Simulation summary

According to DFT (PBEsol), TiTe₃ (titanium tritelluride) (P4/mmm) has a near-Fermi-level density of states (DOS, window half-width ≈ 0.2 eV) of 0.950 states/eV per atom, an avg. Fermi velocity vF of 4.395 10⁵ m/s, a spin polarization around the Fermi energy of 62.44 % and a highest spin magnetic moment among all atomic sites of 1.497 Bohr magnetons. According to r2SCAN+rVV10, Na3MnSn3Se8 (R-3m) has a g(EF) of 0.27 per eV per atom. According to r2SCAN meta-GGA, Y₄NSe₂S (P2/m) has an elastic constant C11 of 176 GPa, an elastic constant C12 of 47.5 GPa, an elastic constant C13 of 63.8 GPa, an elastic constant C22 of 184 GPa, an elastic constant C23 of 63.2 GPa and an elastic constant C33 of 169 GPa. According to HSE06 + spin-orbit coupling, Al0.5Ga0.5As/GaP0.6875Sb0.3125 on GaAs0.8125P0.1875(001) has a conduction-band offset (GaP₀.₆₈₇₅Sb₀.₃₁₂₅ minus Al₀.₅Ga₀.₅As) of 0.053 eV, a valence-band offset (Al₀.₅Ga₀.₅As minus GaP₀.₆₈₇₅Sb₀.₃₁₂₅) of -0.468 eV, a calculated energy gap of Al₀.₅Ga₀.₅As of 1.890 eV and a calculated energy gap of GaP₀.₆₈₇₅Sb₀.₃₁₂₅ of 1.475 eV.